{"compound": "KNaPH", "space_group": "P3m1", "method": "r2SCAN", "lowest optical phonon frequency at Γ (imaginary shown as negative) [cm^-1]": 81.69, "ε_∞ (isotropic average)": 4.242, "static refractive index n(0) averaged over directions": 2.059}
{"compound": "Ca1 Se4 Te1 Zn4", "space_group": "Imm2, #44", "method": "r2SCAN", "lowest optical phonon frequency at Γ (imaginary shown as negative) [cm^-1]": 27.52, "ε_∞ (isotropic average)": 6.106, "static refractive index n(0) averaged over directions": 2.471}
{"compound": "In1 Mg2 Na1 Se4", "space_group": "Cm, #8", "method": "PET-MAD-S 1.6 (machine-learned potential)", "lowest optical phonon frequency at Γ (imaginary shown as negative) [cm^-1]": 32.81}
{"compound": "As2 Ba1 Cu2", "space_group": "P4/nmm, #129", "method": "PBEsol", "lowest optical phonon frequency at Γ (imaginary shown as negative) [cm^-1]": 52.47}
{"compound": "Pd1 Pt6 Ti1", "space_group": "P4/mmm, #123", "system": "at 5 GPa", "method": "HSE06", "lowest optical phonon frequency at Γ (imaginary shown as negative) [cm^-1]": 89.84}
{"compound": "Co6 Sc3 Ti1 Zr2", "space_group": "Cmmm, #65", "system": "-1.2% biaxial strain in the (001) plane", "method": "r2SCAN", "remark": "doubtful", "lowest optical phonon frequency at Γ (imaginary shown as negative) [cm^-1]": 120.3}
{"compound": "As1 Ca2 Cu2 Sb1", "space_group": "P-6m2, #187", "system": "+2.4% biaxial strain in the (10-10) plane, other dimensions held", "method": "MACE-MPA-0 (machine-learned potential)", "lowest optical phonon frequency at Γ (imaginary shown as negative) [cm^-1]": 61.63}
{"compound": "Cd3Zn3S2Te4", "space_group": "P3m1", "method": "PBEsol", "lowest optical phonon frequency at Γ (imaginary shown as negative) [cm^-1]": 20.13}
{"compound": "Al1 In1 P1 Sb1", "space_group": "P21/m, #11", "method": "HSE06", "lowest optical phonon frequency at Γ (imaginary shown as negative) [cm^-1]": 27.15}
{"compound": "Be3 Mg1 Se3 Te1", "space_group": "Pmm2, #25", "method": "PBEsol", "lowest optical phonon frequency at Γ (imaginary shown as negative) [cm^-1]": 67.34, "ε_∞ (isotropic average)": 6.189, "static refractive index n(0) averaged over directions": 2.488}
{"compound": "Mo4 Ta1 W3", "space_group": "Immm, #71", "method": "EAM (force field)", "lowest optical phonon frequency at Γ (imaginary shown as negative) [cm^-1]": 85.04}
{"compound": "In3 Zr1", "space_group": "I4/mmm, #139", "system": "+2.4% biaxial strain in the (001) plane, other dimensions held", "method": "HSE06", "lowest optical phonon frequency at Γ (imaginary shown as negative) [cm^-1]": 70.06}
{"compound": "C2 Nb1 Ti1", "space_group": "R3m, #160", "system": "on the lattice of TiCrC2", "method": "SevenNet-0 (machine-learned potential)", "lowest optical phonon frequency at Γ (imaginary shown as negative) [cm^-1]": 195.7}
{"compound": "Pb4CdSTe4", "space_group": "R-3m", "system": "-0.8% biaxial strain in the (0001) plane", "method": "HSE06", "lowest optical phonon frequency at Γ (imaginary shown as negative) [cm^-1]": 26.77}
{"compound": "Al2 As3 In3 P2", "space_group": "R3m, #160", "method": "SevenNet-l3i5 (machine-learned potential)", "lowest optical phonon frequency at Γ (imaginary shown as negative) [cm^-1]": 37.47}
{"compound": "ordered SnS0.8Te0.2", "space_group": "R-3m, #166", "system": "on the lattice of Pb5S4Te", "method": "r2SCAN", "lowest optical phonon frequency at Γ (imaginary shown as negative) [cm^-1]": -116.7}
{"compound": "Ge1 Ni3", "space_group": "P63/mmc, #194", "system": "-1.2% uniaxial strain along [1-100]", "method": "PET-OMat-S (machine-learned potential)", "lowest optical phonon frequency at Γ (imaginary shown as negative) [cm^-1]": 52.65}
{"compound": "Mg3Hg2Se3Te2", "space_group": "Cm", "method": "PET-OMat-S (machine-learned potential)", "lowest optical phonon frequency at Γ (imaginary shown as negative) [cm^-1]": 20.50}
{"compound": "Cd1 Mg4 Rh1", "space_group": "P4/mmm, #123", "method": "HSE06", "lowest optical phonon frequency at Γ (imaginary shown as negative) [cm^-1]": 59.00}
{"compound": "Sc1 V4 W1", "space_group": "F-43m, #216", "method": "r2SCAN", "lowest optical phonon frequency at Γ (imaginary shown as negative) [cm^-1]": 93.14}
{"compound": "Ac1 Ag2 B1 S1 Se3", "space_group": "P1, #1", "method": "r2SCAN", "lowest optical phonon frequency at Γ (imaginary shown as negative) [cm^-1]": 37.40}
{"compound": "Ag1 Nb1 Ti1 W1", "space_group": "Pmmm, #47", "method": "PBEsol", "lowest optical phonon frequency at Γ (imaginary shown as negative) [cm^-1]": 101.2}
{"compound": "Mg2 Ni1 Pd1", "space_group": "Fm-3m, #225", "method": "r2SCAN", "lowest optical phonon frequency at Γ (imaginary shown as negative) [cm^-1]": 133.5}
{"compound": "Pt1 V2", "space_group": "Fmmm, #69", "method": "r2SCAN", "lowest optical phonon frequency at Γ (imaginary shown as negative) [cm^-1]": 119.3}
{"compound": "LiBa4CuC2O10", "space_group": "I-42m", "system": "+1.5% uniaxial strain along [100]", "method": "HSE06", "lowest optical phonon frequency at Γ (imaginary shown as negative) [cm^-1]": -58.61}
{"compound": "Ge1 V6 W1", "space_group": "Pm-3, #200", "method": "PET-OMat-S (machine-learned potential)", "lowest optical phonon frequency at Γ (imaginary shown as negative) [cm^-1]": 113.9}
{"compound": "Hg6 S2 Se5 Zn1", "space_group": "R3m, #160", "method": "Stillinger-Weber (force field)", "lowest optical phonon frequency at Γ (imaginary shown as negative) [cm^-1]": 19.61}
{"compound": "wurtz-kesterite copper zinc silicon sulfide", "method": "r2SCAN", "lowest optical phonon frequency at Γ (imaginary shown as negative) [cm^-1]": 69.85, "ε_∞ (isotropic average)": 6.738, "static refractive index n(0) averaged over directions": 2.596}
{"compound": "Ge1 O8 Se2 Tl2", "space_group": "R-3m, #166", "method": "PBEsol", "lowest optical phonon frequency at Γ (imaginary shown as negative) [cm^-1]": -58.04, "ε_∞ (isotropic average)": 4.553, "static refractive index n(0) averaged over directions": 2.134, "birefringence Δn (n_e − n_o)": -0.002}
{"compound": "ordered In0.25Al0.75Sb", "space_group": "P3m1, #156", "system": "+3% biaxial strain in the (11-20) plane", "method": "PBE0", "lowest optical phonon frequency at Γ (imaginary shown as negative) [cm^-1]": 37.49}
{"compound": "Nb1 S1 Se3 Ta1", "space_group": "P3m1, #156", "method": "r2SCAN+D3(BJ)", "lowest optical phonon frequency at Γ (imaginary shown as negative) [cm^-1]": 18.94}
{"compound": "H4 In3 S4 Tl1", "space_group": "P1, #1", "method": "r2SCAN+D3(BJ)", "remark": "doubtful: the result may have an error that comes from the set-up or the analysis", "lowest optical phonon frequency at Γ (imaginary shown as negative) [cm^-1]": -49.78}